Simulation summary

LDA predicts that As2In3P (#186) has a unit cell volume (Z = 2) of 318.8 Å³.
r2SCAN gives Hf2MgS6Sr (#12) a conventional cell volume of 499.8 Å³ and a number of formula units Z of 2.
PET-MAD-S 1.6 (machine-learned potential) gives La3Si7 (Cmmm) a volume of the unit cell (20 atoms) of 440.7 Å³.
vdW-DF-cx gives GdVO4 (gadolinium orthovanadate) (#141) a conventional cell volume of 327.8 Å³, a number of formula units Z of 4 and a volume per atom of 13.66 Å³.